Calculated properties

| compound | symmetry | method | remark | result |
|---|---|---|---|---|
| CsGeB3O7 | Pna2_1 | r2SCAN | signs depend on the cell's orientation | r33^ion -0.84 pm/V; r23^ion 0.75 pm/V; r51^ion 0.72 pm/V; r42^ion 0.40 pm/V; r13^ion 0.38 pm/V |
| Al2InN3 | Cmc2_1 | r2SCAN | signs depend on the cell's orientation | r33^ion -1.93 pm/V; r13^ion 0.80 pm/V; r51^ion 0.48 pm/V; r23^ion 0.80 pm/V; r42^ion 0.42 pm/V |
| WCaSr2N4 | Pmn2_1 | r2SCAN | signs depend on the cell's orientation | r33^ion 2.25 pm/V; r13^ion -0.94 pm/V; r23^ion -0.95 pm/V; r51^ion -0.38 pm/V; r42^ion -0.13 pm/V |
| ordered Cd0.875Zn0.125Te | F-43m | r2SCAN and r2SCAN+rVV10 | signs depend on the cell's orientation | r41^ion 0.62 pm/V |
| Ti2Y2O7 | Cmc2_1 | r2SCAN | signs depend on the cell's orientation | r33^ion -8.08 pm/V; r51^ion -5.64 pm/V; r13^ion -5.19 pm/V; r42^ion 4.76 pm/V; r23^ion -1.58 pm/V |
| AlInCa2S5 | Cmc2_1 | r2SCAN | signs depend on the cell's orientation | r23^ion 2.77 pm/V; r13^ion 0.84 pm/V; r33^ion 0.65 pm/V; r51^ion -0.23 pm/V; r42^ion 0.12 pm/V |
| Ga5P3Se2S | Pmm2 | r2SCAN | signs depend on the cell's orientation | r51^ion -0.03 pm/V; r13^ion -0.19 pm/V; r23^ion 0.57 pm/V; r42^ion 0.58 pm/V; r33^ion 0.12 pm/V |
| ordered Mg0.5Zn0.5S | Pna2_1 | r2SCAN | signs depend on the cell's orientation | r33^ion 0.30 pm/V; r42^ion -0.02 pm/V; r51^ion -0.06 pm/V; r13^ion -0.08 pm/V; r23^ion -0.10 pm/V |
| WO2F2 | Pmc2_1 | r2SCAN and r2SCAN+rVV10 | signs depend on the cell's orientation | r33^ion 19.5 pm/V; r13^ion 1.96 pm/V; r23^ion 0.91 pm/V; r42^ion 0.81 pm/V; r51^ion 0.19 pm/V |
| Zr2TiNi4Sb4 | I-42m | r2SCAN | signs depend on the cell's orientation | r41^ion -0.44 pm/V; r63^ion -0.46 pm/V |
| wurtzite BeSe | P63mc | r2SCAN | signs depend on the cell's orientation | r33^ion 1.14 pm/V; r13^ion -0.42 pm/V; r51^ion -0.36 pm/V |
| InSbSe | Cm | r2SCAN and r2SCAN+rVV10 | signs depend on the cell's orientation | r33^ion -3.44 pm/V; r51^ion -4.76 pm/V; r42^ion -3.69 pm/V; r21^ion -3.73 pm/V; r13^ion -1.63 pm/V; r23^ion -2.62 pm/V |